Computed values

Experiment gives CoO (Fm-3m) a zone-centre LO phonon of 520 cm⁻¹ (rock-salt, neutron scattering). We ran PBEsol+U, on the crystal relaxed again in that on rock-salt CoO (space group Fm-3m) and found that its NAC-corrected ω_max at Γ is 530 cm^-1 and its long-wavelength LO phonon frequency ω_LO is 530 cm^-1.
We ran r²SCANh on In₃ScS₆ (space group R3) and found that its cell volume per atom is 21.9 Å3/atom.
We ran r²SCAN + spin-orbit coupling on holes in CsBe₂BO₃F₂ (space group R32) and found that its maximum PF/τ at 300 K is 13 ×10¹⁰ W/(m K² s), its maximum PF/τ at 600 K is 20 ×10¹⁰ W/(m K² s) and its maximum PF/τ at 900 K is 23 ×10¹⁰ W/(m K² s).
When Zn₃Au₉Sr (space group C2/m) is calculated with DFT-r2SCAN, the N(E_F) including spin-orbit coupling is 0.30 per eV per atom.
We ran DFT-r2SCAN on Mg₉La₂Ba (space group R-3m) (remark: metallic, and in good metals electrons carry most of the heat) and found that its B/G ratio is 1.79, its longitudinal sound velocity v_L is 4.33 km/s, its transverse elastic wave velocity v_t is 2.45 km/s, its Debye velocity is 2.72 km/s, its T_Debye is 264 K and its glass limit of κ_lat is 0.55 W m-1 K-1.
We ran DFT-r2SCAN on Al₃NdPb₂O₈ (space group Pn-3m) (at 300 K) and found that its lattice heat conductivity is 1.6 W m-1 K-1, its phonon thermal conductivity of the isotopically pure crystal is 1.6 W m-1 K-1, its lattice thermal conductivity of a polycrystal with 100 nm grains is 1.5 W m-1 K-1, its lattice thermal diffusivity is 0.81 mm²/s, its C_V is 2.00 MJ/(m³ K) and its heat-capacity-weighted anharmonic phonon linewidth as a percentage of frequency is 5.3.
We ran PBEsol+DMFT on FeMn₃Ta₄ (space group Pmmm) and found that its calculated bandgap is 0.00 eV.
We ran DFT-r2SCAN on HfZrGe2O8 (space group I-4m2) and found that its refractive index for light polarized perpendicular to the c axis is 1.987 and its index of refraction for c-polarized light is 2.084.
When CsBiHg2Br8 (space group P-1) is calculated with r²SCAN+rVV10, the Bader partial charge averaged over Cs sites is 0.87 e, the Bader partial charge averaged over Bi sites is 1.52 e, the Bader partial charge averaged over Hg sites is 0.73 e and the Bader partial charge averaged over Br sites is -0.48 e.
We ran AMSET without the carriers' screening of phonons (r²SCAN's bands fitted to HSE06's, with spin-orbit coupling) on ZnLiPS₄ (space group I-4) and found that its Fröhlich scattering fraction for holes in the impurity-free crystal at 900 K is 98 %, its AMSET p-type PF_best/PF_worst at 900 K and the optimal doping for the best axis is 2.1, its maximum p-type power factor along the best axis at 900 K from AMSET is 4.7 μW/(cm K²), its σ (p = 10¹⁹ cm⁻³, 900 K, AMSET) is 2 S/cm and its AMSET-calculated mobility at 900 K for a hole concentration of 10¹⁹ cm⁻³ is 1 cm²/(V s).
We ran DFT-r2SCAN on AlZn₄Ag (space group F-43m) and found that its unscreened free-electron (Drude) plasma energy is 6.66 eV, its lowest plasmon energy is 13.12 eV, its −ε′/ε″ (633 nm) is 0.74, its solar absorptance α_s (opaque) is 20 %, its T_vis of a 10 nm film is 10 % and its mean imaginary dielectric constant ε₂ due to interband transitions at wavelengths of 800 to 2500 nm is 82.
We ran DFT-r2SCAN on Ti₃Hf₂Si₄ (space group P2₁/c) and found that its K_0 is 158 GPa.
When F-43m BeS(110) on I-42d ZnCN2(110) is calculated with r²SCAN+rVV10 with HSE06 band edges, the valence band offset of BeS with respect to ZnCN₂ is 0.61 eV and the conduction band offset of BeS with respect to ZnCN₂ is -0.23 eV.
When BaAgAu (space group P-6m2) is calculated with DFT-r2SCAN, the bare plasma frequency ω_pl is 3.91 eV, the Fermi-surface rms average of v_F is 7.57 ×10⁵ m/s, the product of electrical resistivity ρ and carrier mean free path λ is 24.9 ×10⁻¹⁶ Ω m², the smallest principal plasma frequency is 3.06 eV, the maximum plasma frequency is 4.28 eV and the ρλ product along the best axis is 21.3 ×10⁻¹⁶ Ω m².
We ran r²SCAN+rVV10 on Ac4PoTe5 (space group P21/c) and found that its K_0 is 47 GPa.
We ran HSE06 + spin-orbit coupling on BiS₂ (space group C2/m) and found that its intrinsic electrical conductivity in the most conductive direction divided by the relaxation time at 900 K is 0.0048 ×10¹⁸ per Ω m s, its undoped conductivity-to-relaxation-time ratio in the second most conductive principal direction at 900 K is 0.0019 ×10¹⁸ per Ω m s and its intrinsic conductivity per relaxation time σ/τ at 900 K along the least conductive axis is 0.0012 ×10¹⁸ per Ω m s.